Computed values

| crystal | symmetry | theory | remark | result |
|---|---|---|---|---|
| HfMoN₂ | P6̄m2, no. 187 | PBEsol+DMFT | - | coefficient of the T-linear term in the electronic heat capacity 4.928 mJ/(mol K²) |
| Ir₂Cu₂Zn₃ | P1̄, no. 2 | DFT-r2SCAN | - | E_hull 89 meV per atom; cohesion energy 3.89 eV/atom; Fermi-level density of states 0.45 per eV per atom; band value of the electronic specific heat coefficient 7.35 mJ/(mol K²); mass density 12.7 g/cc; ΔEf with SOC -0.109 eV/atom |
| Ba₁₅CaCu₈O₂₄ | C2, no. 5 | harmonic phonons (r2SCAN+U, with PBEsol+U's Born charges) | - | upper limit over lower limit of the lowest-frequency gap in the r2SCAN+U phonon spectrum (set to 1 without a gap) 1; phonon zero-point energy EZP from r2SCAN with a Hubbard U correction 42.8 meV per atom; vibrational entropy at 298 K (r2SCAN+U) 1354 J/(mol K); phonon heat capacity at 298 K in the harmonic approximation (r2SCAN+U) 1061 J/(mol K) |
| Sc₃GaN | Pm3̄m, no. 221 | DFT-r2SCAN | - | S_vib(50 K) 6.5 J/(mol K); S_vib(100 K) 31.5 J/(mol K); S_vib(200 K) 83.5 J/(mol K); S_vib(298 K) 123.5 J/(mol K); S_vib(600 K) 203.5 J/(mol K); S_vib(1000 K) 265.5 J/(mol K) |
| Ca₄SiP | P4/mmm, no. 123 | DFT-r2SCAN | - | E_hull 17 meV per atom; cohesion energy 3.55 eV/atom; Fermi-level density of states 0.42 per eV per atom; band value of the electronic specific heat coefficient 5.88 mJ/(mol K²); mass density 2.14 g/cc |
| AuGa phase | - | DFT-r2SCAN | - | volume change on formation from the elements -3.50 %; energy of formation ΔEf -42.2 kJ/mol; energy above competing phases -7.2 kJ/mol; elastic modulus 80.9 GPa; bulk elastic modulus 102 GPa; isotropic shear modulus G 30 GPa |
| YMgAl | P6̄2m, no. 189 | DFT-r2SCAN | - | constant-volume heat capacity at 50 K 16.2 J/(mol K); constant-volume heat capacity at 100 K 42.3 J/(mol K); constant-volume heat capacity at 200 K 63.3 J/(mol K); constant-volume heat capacity at 298 K 69.3 J/(mol K); constant-volume heat capacity at 600 K 73.5 J/(mol K); constant-volume heat capacity at 1000 K 74.4 J/(mol K) |
| Ti₂Nb₃Si₄ | P2₁/c, no. 14 | DFT-r2SCAN | - | E_hull 47 meV per atom; cohesion energy 6.00 eV/atom; Fermi-level density of states 0.37 per eV per atom; band value of the electronic specific heat coefficient 7.92 mJ/(mol K²); mass density 5.71 g/cc |
| Rh₂AlSi₂ | C2/m, no. 12 | PBEsol+DMFT | - | coefficient of the T-linear term in the electronic heat capacity 2.620 mJ/(mol K²) |
| non-crystalline SiCNH (atomic ratio Si:C:N:H = 60:10:11:19, 2.290 g/cm3) | - | r2SCAN+rVV10 | a learned potential made the glass; the alloy has partly unmixed | vibrational entropy at 300 K 1.74 k_B per atom; zero-point vibrational energy (ZPVE) 115 meV per atom |
| HfTe | P4/nmm, no. 129 | r2SCAN+rVV10 | - | E_hull 12 meV per atom; cohesion energy 5.40 eV/atom; Fermi-level density of states 0.56 per eV per atom; band value of the electronic specific heat coefficient 2.62 mJ/(mol K²); mass density 10.27 g/cc; ΔEf with SOC -0.799 eV/atom |
| Y₂In | Cmcm, no. 63 | DFT-r2SCAN | - | E_hull 66 meV per atom; cohesion energy 3.98 eV/atom; Fermi-level density of states 0.83 per eV per atom; band value of the electronic specific heat coefficient 5.82 mJ/(mol K²); mass density 5.63 g/cc |